First-principles data

r2SCAN+rVV10 with HSE06 band edges predicts that Fm-3m Al(111) on R-3c InF3(01-12), fit 2 (remark: this method failed a lab check: a barrier's change between two metals on one substrate) has an electron Schottky barrier of 0.400 eV and a hole Schottky barrier of 6.04 eV.
r2SCAN with HSE06 band edges predicts that the TiGe2/O-terminated diamond(111) interface (remark: this method failed its lab check) has an electron Schottky barrier of 4.09 eV and a hole Schottky barrier of 1.20 eV.